orthorhombic In8Sr3 in Immm
functional: DFT-r2SCAN
Bader partial charge averaged over Sr sites: 1.40 e
Bader partial charge averaged over In sites: -0.53 e

monoclinic Ti2PaLi2S6 in C2/m
functional: DFT-r2SCAN
Bader partial charge averaged over Li sites: 0.91 e
Bader partial charge averaged over Pa sites: 2.25 e
Bader partial charge averaged over Ti sites: 1.67 e
Bader partial charge averaged over S sites: -1.23 e

Ba3NiRuSbO9 in P-3m1
functional: r2SCAN+U
Bader partial charge averaged over Ba sites: 1.61 e
Bader partial charge averaged over Ni sites: 1.41 e
Bader partial charge averaged over Ru sites: 2.00 e
Bader partial charge averaged over Sb sites: 2.97 e
Bader partial charge averaged over O sites: -1.25 e

monoclinic ordered Zr0.5Ti0.5Te2 in C2/m
functional: r2SCAN+rVV10
Bader partial charge averaged over Zr sites: 1.73 e
Bader partial charge averaged over Ti sites: 1.50 e
Bader partial charge averaged over Te sites: -0.81 e

rhombohedral SrRb6Br8 in R-3
functional: r2SCAN+rVV10
Bader partial charge averaged over Rb sites: 0.84 e
Bader partial charge averaged over Sr sites: 1.57 e
Bader partial charge averaged over Br sites: -0.83 e

tetragonal PdIrMg2 in P4/mmm
functional: DFT-r2SCAN
Bader partial charge averaged over Mg sites: 1.60 e
Bader partial charge averaged over Ir sites: -1.97 e
Bader partial charge averaged over Pd sites: -1.24 e

rhombohedral ZnSrO2 in R-3m
functional: DFT-r2SCAN
Bader partial charge averaged over Sr sites: 1.63 e
Bader partial charge averaged over Zn sites: 1.02 e
Bader partial charge averaged over O sites: -1.33 e

cubic ScRbFr2F6 in Fm-3m
functional: DFT-r2SCAN
Bader partial charge averaged over Fr sites: 0.94 e
Bader partial charge averaged over Rb sites: 0.90 e
Bader partial charge averaged over Sc sites: 2.23 e
Bader partial charge averaged over F sites: -0.83 e

Na2AgSb in Cmcm
functional: r2SCAN+rVV10
Bader partial charge averaged over Na sites: 0.81 e
Bader partial charge averaged over Ag sites: -0.37 e
Bader partial charge averaged over Sb sites: -1.26 e

Ca2Ge2Bi in Cmmm
functional: r2SCAN+rVV10
Bader partial charge averaged over Ca sites: 1.37 e
Bader partial charge averaged over Ge sites: -0.93 e
Bader partial charge averaged over Bi sites: -0.89 e

monoclinic Ba4MgC4N8F2 in P2_1/c
functional: DFT-r2SCAN
Bader partial charge averaged over Ba sites: 1.62 e
Bader partial charge averaged over Mg sites: 1.77 e
Bader partial charge averaged over C sites: 1.64 e
Bader partial charge averaged over N sites: -1.64 e
Bader partial charge averaged over F sites: -0.85 e

monoclinic Ga3W2Ta4C3 in C2/c
functional: DFT-r2SCAN
Bader partial charge averaged over Ta sites: 1.40 e
Bader partial charge averaged over W sites: 0.80 e
Bader partial charge averaged over Ga sites: -0.53 e
Bader partial charge averaged over C sites: -1.88 e